r2SCAN+rVV10 run on CuIn3P2Te2 [P-4m2, No. 115] finished: max. principal κ_L (300 K, BTE, r2SCAN) = 12.46 W m⁻¹ K⁻¹